Formula & Symmetry & Case & Theory & Remark & Result \\
\hline
Li/ZnS(110) metal-semiconductor junction & - & - & r²SCAN with HSE06 band edges & this method failed a lab check: a barrier's change between two contacts on one III–V crystal; this method failed a lab check: a barrier's change between two nitrides or other such compounds on Si or Ge & electron barrier -0.01 eV; hole barrier 3.36 eV \\
Ni2Pd2Zn3 & R-3m & - & r²SCAN & - & volume 12.8 Å³/atom \\
InY6Si2 & Immm, No. 71 & (100) surface plane & r²SCAN & - & work function 3.15 eV \\
Ir3Co3Mo2 & P-6m2, No. 187 & - & r²SCAN & - & resistivity times mean free path along worst axis 16.9 ×10⁻¹⁶ Ω m²; spin polarisation of current 0.0 % \\